First-principles data

formula & space group & system & functional & result \\
\hline
tetragonal Ga$_{2}$MgSc & P4/mmm & - & r2SCAN, harmonic & ratio of the lowest phonon gap's upper edge to its lower (1 if there is no gap) by r2SCAN 1; zero-point energy by r2SCAN 29.7 meV per atom; vibrational entropy at 298 K by r2SCAN 140.0 J/(mol K); harmonic heat capacity per volume at 298 K by r2SCAN 2.126 MJ/(m³·K) \\
trigonal GaO$_{3}$Si & P$\bar{3}$1m & - & r2SCAN, harmonic & ratio of the lowest phonon gap's upper edge to its lower (1 if there is no gap) by r2SCAN 1; zero-point energy by r2SCAN 91.0 meV per atom; vibrational entropy at 298 K by r2SCAN 63.5 J/(mol K) \\
Al3V8(BO3)11 & R32 & - & harmonic phonons (r2SCAN, with PBEsol+U's Born charges) & ratio of the lowest phonon gap's upper edge to its lower (1 if there is no gap) by r2SCAN 1.12; zero-point energy by r2SCAN 105.6 meV per atom; vibrational entropy at 298 K by r2SCAN 622 J/(mol K); harmonic heat capacity at 298 K by r2SCAN 814 J/(mol K) \\
tetragonal Al$_{2}$GeS & I$\bar{4}$2d & element: Al & r2SCAN+rVV10, harmonic & ratio of the lowest phonon gap's upper edge to its lower (1 if there is no gap) by r2SCAN 1.12; zero-point energy by r2SCAN 46.0 meV per atom; vibrational entropy at 298 K by r2SCAN 103.2 J/(mol K); mean frequency of Al's vibrations by r2SCAN 283 cm⁻¹; mean force constant of Al by r2SCAN 147 N/m; root-mean-square displacement of Al along one axis at 0 K by r2SCAN 0.0545 Å \\